Calculated properties

GeWS2Te2 in P3m1 was studied in rev-vdW-DF2, where its cell volume V (Z = 1) equals 134.9 Å³ and its volume per atom equals 22.49 Å³.
Within SevenNet-0 (machine-learned potential), LaYCr2O6 in P4/mmm (remark: not the ground state) is found to have a cell volume (10 atoms) of 117.5 Å³.
NaCl-type ZnTe was studied in DFT (LDA), where its unit cell volume equals 180.2 Å³ and its number of atoms in the cell equals 8.
La4NiS7 in C2/m was studied in DFT-r2SCAN, where its volume of the unit cell equals 591.8 Å³ and its number of formula units Z equals 2.